DFT results

Crystal  Space group  Method  Result
Pu2Se6Tl3Y  C2/m, No. 12  r2SCAN+rVV10  nearest neighbours (Y–Se) 2.87 Å; nearest neighbours (Pu–Se) 2.92 Å; nearest neighbours (Tl–Se) 3.29 Å
CuO4RuZn  Imma, No. 74  r2SCAN  nearest neighbours (Cu–O) 1.95 Å; nearest neighbours (Zn–O) 1.96 Å; nearest neighbours (Ru–O) 2.00 Å
Ca3O12V5  C2/c, No. 15  r2SCAN+U  nearest neighbours (V–O) 1.78 Å; nearest neighbours (Ca–O) 2.37 Å
Br5Cs2Sc  I4mm, No. 107  r2SCAN+rVV10  nearest neighbours (Sc–Br) 2.46 Å; nearest neighbours (Cs–Br) 3.73 Å